DFT results

| compound | symmetry | method | ν of the strongest IR band [cm^-1] | highest infrared intensity among the vibrational modes [km/mol] | sum of IR intensities [km/mol] | max. polar LO freq. [cm^-1] |
|---|---|---|---|---|---|---|
| CsNbO3 | P21/c | r²SCAN | 496 | 651 | 4388 | 870 |
| Mg3P2 | Ia-3 | r²SCAN | 322 | 2389 | 2763 | 412 |